Computed values

Q: What does r²SCAN + spin-orbit coupling give for conduction electrons in TaLaCa2N4 [Pmn21, orthorhombic]?
A: The Seebeck coefficient at 600 K (doping 1e+18 per cm³) is -616 μV/K, the Seebeck coefficient at 600 K (doping 1e+19 per cm³) is -418 μV/K, the Seebeck coefficient at 600 K (doping 1e+20 per cm³) is -228 μV/K and the Seebeck coefficient at 600 K (doping 1e+21 per cm³) is -89 μV/K.

Q: What does r²SCAN+rVV10 give for P-3m1 ThCu2P2(0001) with a Pm-3m ErMg(111) overlayer?
A: The shortest distance across is 2.62 Å and the interface dipole is -1.50 eV.

Task: estimate the r²SCAN result for YScAs2O8 [I-4m2, tetragonal] (T = 600 K).
Answer: lattice thermal conductivity 3.8 W/(m K), isotopically pure lattice thermal conductivity 3.8 W/(m K), lattice thermal conductivity in 100 nm grains 3.2 W/(m K), lattice thermal diffusivity 1.2 mm²/s, isochoric heat capacity 3.04 MJ/(m³ K) and heat capacity weighted anharmonic linewidth percent of frequency 4.2

Task: estimate the r²SCAN+rVV10 result for the (110) surface of δ-GeS2 [I41/acd] (ending in S over Ge).
Answer: surface energy 0.70 J/m2

Q: What does r²SCAN give for Mo2W3V3 [Immm, orthorhombic] (remark: metallic, and in good metals electrons carry most of the heat)?
A: The bulk over shear modulus is 2.78, the longitudinal sound speed is 5.56 km/s, the transverse sound speed is 2.74 km/s, the mean sound speed is 3.08 km/s, the Debye temperature is 374 K and the minimum lattice thermal conductivity is 1.0 W/(m K).

Task: estimate the r²SCAN+rVV10 result for ScBiSe3(001) surface [P21/m, monoclinic] (outermost layer Se, subsurface Bi).
Answer: outer atoms move out from slab middle (Se) -0.20 Å

Task: estimate the r²SCAN+rVV10 result for Ba6N3Br2Cl [P-3m1, trigonal].
Answer: electron effective mass 0.60 m_e

Q: What does G0W0@r²SCAN (with r²SCAN's spin-orbit coupling added) give for rutile SnO2 [P42/mnm]?
A: The calculated least direct gap by G0W0 with spin-orbit coupling is 3.31 eV and the calculated excess of the least direct gap over the band gap by G0W0 with spin-orbit coupling is 0.00 eV.

Q: What does r²SCAN give for RhLaSe3 [Pnma, orthorhombic]?
A: The shear modulus is 39.8 GPa, the Young's modulus is 103 GPa, the Poisson ratio is 0.30, the density is 7.13 g/cm³, the hydrostatic bulk modulus is 84.2 GPa and the universal anisotropy index is 0.68.

Q: What does HSE06 give for VAlY3S7 [P63, hexagonal]?
A: The calculated least direct gap is 2.44 eV.

Q: What does DD-RSH-CAM give for F on S's site in zinc-blende ZnS [F-43m]?
A: The transition level above valence band (+1/-1) is 3.12 eV and the transition level below conduction band (+1/-1) is 0.96 eV.

Task: estimate the r²SCAN+rVV10 result for triclinic Bi2Rh.
Answer: elastic constant (C11) 60.1 GPa, elastic constant (C12) 29.4 GPa, elastic constant (C13) 28.3 GPa, elastic constant (C22) 106 GPa, elastic constant (C23) 35.9 GPa and elastic constant (C33) 110 GPa

Q: What does OFR2 give for In5Sr [P6/mmm, hexagonal]?
A: The volume is 26.9 Å³/atom.

Q: What does r²SCAN give for ZnCu6Ge [P-6m2, hexagonal]?
A: The volume is 12.1 Å³/atom.

Task: estimate the r²SCAN+U result for CeLaK2O4 [P2/m, monoclinic].
Answer: energy above hull 0.0 meV/atom and density 4.78 g/cm³

Task: estimate the r²SCAN+rVV10 result for RbGa3Cl8 [C2/m].
Answer: energy above hull 44 meV/atom, cohesive energy 3.19 eV/atom and density 2.68 g/cm³

Q: What does r²SCAN with spin-orbit coupling, self-consistent give for Mn4AsPo3 [P-6m2, hexagonal]?
A: The self-consistent anisotropy constant K in r2SCAN is 0.89 MJ/m³ and the self-consistent anisotropy energy per magnetic atom in r2SCAN is 0.268 meV.

Task: estimate the r²SCAN result for Zn4Au3Ag2 [C2/m, monoclinic].
Answer: resistivity times mean free path along worst axis 11.4 ×10⁻¹⁶ Ω m²

Task: estimate the r²SCAN result for Al2CuPd [P4/mmm, tetragonal].
Answer: bulk modulus 155 GPa

Q: What does r²SCAN give for Pd14AuAl [Amm2]?
A: The magnetisation is 0.17 T and the spin polarisation at Fermi level is -61 %.

Q: What does r²SCAN give for Au2Pd2Fe [I4/mmm, tetragonal] (remark: metallic, and in good metals electrons carry most of the heat)?
A: The bulk over shear modulus is 4.10, the longitudinal sound speed is 3.94 km/s, the transverse sound speed is 1.69 km/s, the mean sound speed is 1.91 km/s, the Debye temperature is 227 K and the minimum lattice thermal conductivity is 0.65 W/(m K).

Q: What does HSE06 + spin-orbit coupling give for electrons in BaSi6N8 [Imm2]?
A: The Seebeck coefficient at 900 K (doping 1e+18 per cm³) is -701 μV/K, the Seebeck coefficient at 900 K (doping 1e+19 per cm³) is -503 μV/K, the Seebeck coefficient at 900 K (doping 1e+20 per cm³) is -306 μV/K and the Seebeck coefficient at 900 K (doping 1e+21 per cm³) is -120 μV/K.

Task: estimate the r²SCAN result for the 119Sn Mössbauer spectrum of Ba2SnIr3O12 [C2].
Answer: isomer shift against CaSnO3 or SnO2 (Sn) 0.22 mm/s, quadrupole splitting (Sn) -0.55 mm/s, field gradient Vzz (Sn) 6.36 ×10²¹ V/m² and field gradient's asymmetry (Sn) 0.53

Q: What does r²SCAN give for a neutral As-site vacancy in silver thioarsenate (Ag3AsS4) [Pmn21, orthorhombic] (in the arsenic-rich limit)?
A: The unrelaxed formation energy is 5.79 eV.